Calculated properties

Q: What does r2SCAN+rVV10 give for the Cu₃Sn(001)/Be₂C(111) interface, coincidence cell 2?
A: The shortest distance across is 2.25 Å and the interface dipole is 1.31 eV.

Q: What does r2SCAN give for N₃Ti₄Zn (space group Cmcm)?
A: The shear modulus is 140 GPa and the Young's modulus is 343 GPa.

Task: estimate the r2SCAN with HSE06 band edges result for a missing hydrogen atom in Ca₂HNaO₉Si₃ (space group P1̄).
Answer: transition level above valence band (+1/0) 0.51 eV, transition level below conduction band (+1/0) 6.25 eV, transition level above valence band (0/-1) 1.85 eV and transition level below conduction band (0/-1) 4.90 eV

Task: estimate the r2SCAN result for Cr₃Pt₅ (space group Cmmm).
Answer: energy of formation -0.40 eV per atom